tetragonal PdAuBi intermetallic (I4mm); r2SCAN; principal component of the electric field gradient at the palladium site: -1.47 ×10²¹ V/m²; electric field gradient asymmetry η at the palladium nucleus: 0.00; Pd quadrupolar coupling constant C_Q (absolute value): 23.5 MHz; max. NQR freq. (Pd): 7.06 MHz; principal component of the electric field gradient at the bismuth site: -18.1 ×10²¹ V/m²; electric field gradient asymmetry η at the bismuth nucleus: 0.00
monoclinic IrY4Te2Se (P2/m); r²SCAN+rVV10; worst-axis ρ_0λ: 80.8 ×10⁻¹⁶ Ω m²
orthorhombic PbGe2Si5 (Pmm2), at a pressure of 2 GPa; B1WC (remark: doubtful); imaginary refractive index (589 nm): 0.259
CrV2O6 (C2/m); r²SCAN+U; principal component of the electric field gradient at the chromium site: -4.58 ×10²¹ V/m²; electric field gradient asymmetry η at the chromium nucleus: 0.77; Cr quadrupolar coupling constant C_Q (absolute value): 16.6 MHz; max. NQR freq. (Cr): 9.09 MHz; principal component of the electric field gradient at the vanadium site: 7.22 ×10²¹ V/m²; electric field gradient asymmetry η at the vanadium nucleus: 0.91
rhombohedral In2GaAl2P5 (indium gallium aluminum phosphide) (R3m); r²SCAN+D3(BJ)-ATM; hole effective mass m_h* harmonically averaged over directions: 0.288 mₑ
beta-YSF; r²SCAN+rVV10; total magnetic moment per atom: 0.00 μB/atom
rhombohedral Hf2AgZn16 intermetallic (R3m); r2SCAN; principal component of the electric field gradient at the silver site: -1.91 ×10²¹ V/m²; electric field gradient asymmetry η at the silver nucleus: 0.00
tetragonal Ca2InBiN (calcium indium bismuth nitride) (P4/mmm); r2SCAN; visible light transmittance of a 10 nm film: 21 %; width of the photon-energy range with hyperbolic dispersion: 0.44 eV; absorptive part ε_2 of the interband dielectric function averaged from 800 to 2500 nm: 7.1
orthorhombic MgBeTe2 (magnesium beryllium telluride) (Pmn2_1), mobile electrons; HSE06 + spin-orbit coupling; Seebeck coefficient at 900 K and a carrier concentration of 1e+18 cm⁻³: -580 uV/K; Seebeck coefficient at 900 K and a carrier concentration of 1e+19 cm⁻³: -385 uV/K; Seebeck coefficient at 900 K and a carrier concentration of 1e+20 cm⁻³: -210 uV/K; Seebeck coefficient at 900 K and a carrier concentration of 1e+21 cm⁻³: -82 uV/K
trigonal MoBaSbO6 (P312), evaluated at temperature T = 600 K; r²SCAN+U; phonon frequency below which 50% of the heat is carried for a grain size of 100 nm: 59 cm^-1; phonon frequency below which 90% of the heat is carried for a grain size of 100 nm: 283 cm^-1
triclinic MnMgSiO5 (P-1); r²SCAN+U (remark: without LO-TO splitting); maximum zone-center phonon frequency (no LO-TO splitting): 971 cm^-1
triclinic ZrCl2 (zirconium chloride) (P-1); r²SCAN+rVV10 shifted to the HSE06 gap; long-wavelength refractive index: 2.89; electronic part of the relative permittivity (ε_el): 8.36; n(589 nm): 2.83; long-wavelength birefringence: 0.553; birefringence at a wavelength of 589 nm: 0.956; direct-transition absorption onset at α = 1 × 10⁴ cm⁻¹: 1.02 eV
hexagonal BaRh3Zn2 intermetallic (P6/mmm); HSE06; bulk modulus: 113 GPa
monoclinic RbTl2PuF6 (rubidium thallium plutonium fluoride) (P2_1/c); r2SCAN; μ_0M_s: 0.27 T
Li4Al3Ge3O12Cl (P-43n), at 300 K; r2SCAN; 50% quantile of the κ_L-weighted phonon frequency distribution: 46 cm^-1; 90% quantile of the κ_L-weighted phonon frequency distribution: 92 cm^-1
Cu2GeTe2Se (Imm2); r2SCAN; volume per atom: 25.0 Å3/atom
cubic TaVRuGa intermetallic (F-43m); r2SCAN; Re ε_r at 633 nm wavelength: 31; imaginary part of the dielectric function at 633 nm: 27
tetragonal Pd3Pt12Zn intermetallic (P4/mmm); r2SCAN; bulk modulus: 246 GPa
cubic RhBiSe (rhodium bismuth selenide) (P2_13), at a pressure of 10 GPa; LDA; volume per atom: 18.9 Å3/atom
CsKSe (P4/nmm); LDA; theoretical energy gap: 2.04 eV
orthorhombic InGaAl3Sb5 (indium gallium aluminum antimonide) (Imm2); r²SCAN+SOC; hole effective mass m_h* harmonically averaged over directions: 0.128 mₑ
W4Al11 (P-1); r2SCAN; volume per atom: 15.7 Å3/atom
monoclinic CdAg2SiTe2Se2 (C2); r2SCAN; total magnetic moment per atom: 0.00 μB/atom
orthorhombic LaYO3 (lanthanum yttrium oxide) (Imma), mobile electrons; r²SCAN + spin-orbit coupling; Seebeck coefficient at 900 K and a carrier concentration of 1e+18 cm⁻³: -677 uV/K; Seebeck coefficient at 900 K and a carrier concentration of 1e+19 cm⁻³: -479 uV/K; Seebeck coefficient at 900 K and a carrier concentration of 1e+20 cm⁻³: -286 uV/K; Seebeck coefficient at 900 K and a carrier concentration of 1e+21 cm⁻³: -121 uV/K
orthorhombic CaPtIn2 intermetallic (Cmcm); the bands' velocities (r²SCAN, with PBEsol's spin-orbit correction); unscreened plasma frequency ω_p from the r²SCAN functional: 4.55 eV
rhombohedral CsLaIn2Cl6 (cesium lanthanum indium chloride) (R3); r²SCAN+rVV10; ΔE_hull: 109 meV atom⁻¹; crystal binding energy relative to isolated atoms: 3.76 eV atom⁻¹; calculated density: 3.47 g/cm^3
tetragonal Ag2LiSbSe4 (I-4); r²SCAN+rVV10; electron DOS effective mass: 0.15 mₑ; conduction-band effective DOS at room temperature: 1.5e+18 per cm³; spacing of the two lowest CBs: 1.56 eV; effective mass of holes: 0.73 mₑ; hole DOS effective mass: 0.84 mₑ; hole effective density of states (Nv) at room temperature: 1.9e+19 per cm³
Sc2Zn3Ge (Pmm2); r2SCAN; Sc 3d electron count per atom (filled states): 2.2; normalized first moment of the occupied Sc 3d projected density of states about E_F: -1.80 eV; Zn 3d electron count per atom (filled states): 9.9; normalized first moment of the occupied Zn 3d projected density of states about E_F: -7.55 eV; Ge 4s electron count per atom (filled states): 1.5; normalized first moment of the occupied Ge 4s projected density of states about E_F: -9.23 eV
Zr6Ga2B (P-62m); r2SCAN; unscreened plasma frequency: 3.11 eV; square root of the mean-square Fermi velocity: 2.42 ×10⁵ m/s; electrical resistivity times electron MFP: 13.8 ×10⁻¹⁶ Ω m²; minimum plasma frequency: 2.09 eV; maximum Drude plasma frequency: 4.51 eV; resistivity × MFP along the best axis: 7.45 ×10⁻¹⁶ Ω m²
monoclinic Ni3Al5 intermetallic (C2/m), (001)-plane biaxial strain: -3%; PET-OMat-S (machine-learned potential); volume per atom: 13.0 Å3/atom
hexagonal Eu6BaH2Si3B6O26 (P6mm); r²SCAN and HSE06 (remark: has imaginary modes); electronic part of the relative permittivity (ε_el): 3.30; index of refraction (n): 1.82; optical anisotropy Δn: 0.046; optical reflectivity at photon energies below E_g: 0.084; electronic polarisability: 49.6 Å³ per formula unit; highest polar LO phonon frequency: 3654 cm^-1
orthorhombic TiTa3Si2 (titanium tantalum silicide) (Fmm2), (001)-plane biaxial strain: +0.5%; PBEsol+DMFT; maximum dynamically screened moment of a d shell in the paramagnetic state: 0.112 Bohr magnetons; max. instantaneous d moment: 1.610 Bohr magnetons; mass enhancement factor: 1.044